Calculated properties

1. Hf2Zr2TaNb3Sn4 in C2, monoclinic: r²SCAN+D3(BJ)-ATM (remark: doubtful: the cell and its end members may not have kept one structure) mixing enthalpy with respect to I4mm HfZrNb2Sn2 and I4mm HfZrTa2Sn2 0.268 meV/atom